| Compound | Space group | Case | Theory | Remark | Result |
|---|---|---|---|---|---|
| BaMn4Se8 | R-3m | - | r2SCAN+rVV10 | - | modulus of rigidity (G) 9.3 GPa; Young's modulus (Y) 25.1 GPa; negative ratio of transverse to axial strain 0.35; density ρ 4.62 g/cc; B 27.0 GPa; A^U 8.9 |
| La2Ni4In5 | Fmmm | - | DFT (r2SCAN) | - | unscreened Drude plasma frequency ħω_p 3.31 eV; lowest bare plasma energy over all polarisations 3.10 eV; ħω of the lowest plasmon 12.00 eV; localized surface plasmon resonance quality factor −ε_1/ε_2 at 633 nm 0.13; opaque-surface solar absorptance α_sol 40 %; light transmittance τ_v of a 10 nm layer 29 % |
| LaPt3 | Pm-3m | partner: MgO(001) | DFT (r2SCAN) | - | work of adhesion to MgO(001) (r2SCAN) 0.49 J/m2; wetting ratio on MgO(001) (r2SCAN) 0.25; interfacial energy γ with the (001) surface of MgO calculated using the r2SCAN functional 1.60 J/m2 |
| NbO2 (niobium dioxide) | I4_1/a | - | DFT (r2SCAN) | - | electron effective mass for density of states calculations 1.1 m₀; conduction-band effective DOS at 300 K 2.8e+19 cm⁻³; energy difference between the first and second conduction bands 0.04 eV; hole effective mass 4.0 m₀; hole DOS mass m_dh 9.1 m₀; effective density of states in the valence band at 300 K 6.9e+20 cm⁻³ |
| ordered Hg0.4Cd0.6Se0.2S0.8 | I-4m2 | V_Se, Δμ at the growth limit of lowest defect ΔH_f | r2SCAN+rVV10 with HSE06 band edges | further charges may be stable | charge-state +2 formation energy (E_F at the VB maximum) -0.31 eV; charge-state 0 formation energy (E_F at the VB maximum) 0.80 eV |
| ordered Cd1.5Hg0.5MnTe3 | P3m1 | in the Cd3HgZn2Te6 lattice | hybrid DFT (HSE06) | without LO-TO splitting | highest optical phonon frequency at Γ 208 1/cm |
| LaFe4P12 | Im-3 | - | DFT (r2SCAN) | - | root-mean-square displacement of La along one axis at 298 K 0.070 Å; root-mean-square displacement of Fe along one axis at 298 K 0.050 Å; root-mean-square displacement of P along one axis at 298 K 0.060 Å |
| Pt2GaCrO8 | Cmmm | - | DFT (r2SCAN) | - | bulk modulus K 243 GPa |